{"formula": "(01-12) YZr2N3 surface", "sg": "P-3m1", "case": "slab: large", "xc": "RPBE", "adsorption energy of O by RPBE [eV]": -0.786}
{"formula": "Nb4GaB", "sg": "Cmcm", "case": "(010) surface, slab: large", "xc": "RPBE", "adsorption energy of O by RPBE [eV]": -2.056}